Computed values

[r²SCAN] monoclinic CdI2Cl in C2 (remark: doubtful: it relaxed to a cell whose proportions differ from the given one's by over 8%): formation energy from the elements = -0.8 eV atom⁻¹
[r²SCAN] orthorhombic LiAcZr2N4 in Cmcm: distance to the convex hull = 0.0 meV atom⁻¹, energy of cohesion = 6.09 eV atom⁻¹, density = 7.52 g/cm^3, E_form (SOC) = -1.635 eV atom⁻¹
[TM] cubic TiNi4Cu in F-43m, neutral Cu on the Ni site, 24-atom cell: electronic density of states near the Fermi level (within about 0.4 eV) = 0.710 states/eV per atom
[r²SCAN] orthorhombic ZrRuAl in Cmcm: distance between the nearest ruthenium and aluminum atoms = 2.59 Å, distance between the nearest zirconium and ruthenium atoms = 2.75 Å
[r²SCAN] MgPd7As2 in I4/mmm: incompressibility = 148 GPa
[PET-OMat-S (machine-learned potential)] orthorhombic ZrTiNiSi3 in Amm2: lowest q = 0 optical phonon frequency ν_opt (minus sign if imaginary) = 115.1 cm⁻¹
[DD-RSH-CAM] Ba2HfSe2S2 in I4/mmm, N on S's site: (0/-) CTL above the VBM = 0.65 eV, (0/-) CTL below the CBM = 1.09 eV
[r²SCAN] Cr2ZnN in R3m: Cr-3d N(E_F) per eV per Cr atom = 0.35, Zn-3d N(E_F) per eV per Zn atom = 0.005, N-2p N(E_F) per eV per N atom = 0.041
[r²SCAN] tetragonal BaHo2PdO5 in P4/mbm: rms vibrational amplitude of barium along a single axis at T = 298 K = 0.081 Å, rms vibrational amplitude of holmium along a single axis at T = 298 K = 0.064 Å, rms vibrational amplitude of palladium along a single axis at T = 298 K = 0.058 Å, rms vibrational amplitude of oxygen along a single axis at T = 298 K = 0.088 Å
[r²SCAN] orthorhombic Zn3GaN3 in P2_12_12_1: density = 6.30 g/cm^3, E_compound − E_competing phases = 44 meV atom⁻¹, energy of cohesion = 3.25 eV atom⁻¹
[r2SCAN and PBEsol] monoclinic GdLu3S6 in P2_1/m: highest polar LO phonon frequency = 355 cm⁻¹
[r2SCAN+rVV10] monoclinic TlUCl6 in C2/m: distance to the convex hull = 0.0 meV atom⁻¹, energy of cohesion = 3.87 eV atom⁻¹, density = 4.58 g/cm^3, E_form (SOC) = -1.828 eV atom⁻¹
[r²SCAN] Cr6C3N in C2/m: average net Bader charge per Cr atom = 1.05 e, average net Bader charge per C atom = -1.55 e, average net Bader charge per N atom = -1.63 e
[r²SCAN] monoclinic TaSbO5 in Cc, (110) face: surface formation energy = 1.3 J m-2
[HSE06] triclinic C28H34CuN4O6 in P-1: max. abs. magnetic moment per Cu atom (within atomic spheres) = 0.73 Bohr magnetons
[r²SCAN] polar orthorhombic HfO2, Br_{i} diffusion, q=+1: migration barrier E_m in the [1 0 0] direction = 1.14 eV, upper bound to the energy barrier for 2D migration in the (0 1 0) plane = 1.45 eV, upper-bound migration barrier for 3D percolation = 2.39 eV
[r²SCAN] InAl3As2Sb2 in R3m (remark: without LO-TO splitting): highest Γ-point phonon frequency = 365 cm⁻¹
[PBEsol] Ta10Ge5Si in F222: electronic density of states near the Fermi level (within about 0.4 eV) = 0.380 states/eV per atom
[HSE06] monoclinic CaPbCdO2Br2 in Cm: theoretical smallest direct gap = 3.966 eV
[r²SCAN] CaY2Ga2 in P4/mbm: Ga–Ga nearest-neighbor distance = 2.66 Å, distance between the nearest yttrium and gallium atoms = 3.10 Å, distance between the nearest calcium and gallium atoms = 3.17 Å
[r2SCAN+rVV10] a-Hf0.75Nb0.25Ox (remark: a learned potential made the glass): density = 8.28 g/cm^3
[MS-PBEl] monoclinic Cu2HgGeTe2SSe in Cm: electronic density of states near the Fermi level (within about 0.2 eV) = 0.070 states/eV per atom
[r²SCAN] tetragonal MgTaPt6 in P4/mmm: lightness (L*) = 80, colour coordinate b* = -7, colour coordinate C* (CIELAB) = 7
[r²SCAN] orthorhombic BaSi2O2N2 in Pbcn: average Bader volume of Ba = 23.1 Å³, average Bader volume of Si = 3.0 Å³, average Bader volume of O = 15.8 Å³, average Bader volume of N = 16.0 Å³
[r2SCAN+rVV10] hexagonal Ti5Si3(0001)/rhombohedral Bi2Te3(0001): minimum atom–atom distance between film and substrate = 2.61 Å
[r²SCAN] tetragonal AgAlSiS4 in I-4: theoretical energy band gap = 3.4 eV
[HSE06] tetragonal ordered Hf0.5Ti0.5Te2 in I-4m2: theoretical energy band gap = 0.0 eV
[r2SCAN+rVV10] monoclinic Ni2IrTe6 in C2/m: repeat distance per layer in the bulk = 5.32 Å, minimum interlayer atom–atom distance = 3.36 Å
[r²SCAN] ScGe2 in I41/amd: unscreened intraband plasma energy = 5.08 eV, smallest eigenvalue of the unscreened plasma frequency tensor = 2.98 eV, energy of the lowest-lying plasmon = 17.18 eV, −ε_1/ε_2 at 633 nm = 0.23, solar-weighted absorptance of an optically thick sample = 37 %, visible light transmittance of a 10 nm film = 24 %
[PET-OMat-S+D3(BJ) (machine-learned potential)] HgBr2 in P-3m1, sheet, 2 layers: cleavage energy = 0.2 J m-2
[r2SCAN+U] trigonal SrCoPuO6 in P-31c: average net Bader charge per Sr atom = 1.70 e, average net Bader charge per Co atom = 1.51 e, average net Bader charge per Pu atom = 2.73 e, average net Bader charge per O atom = -0.99 e
[PBEsol] monoclinic FeMn2Ni in P2/m, on the lattice of FePd2Ni (remark: doubtful): electronic density of states near the Fermi level (within about 0.2 eV) = 1.769 states/eV per atom, spin polarisation in the vicinity of the Fermi level = -2.83 %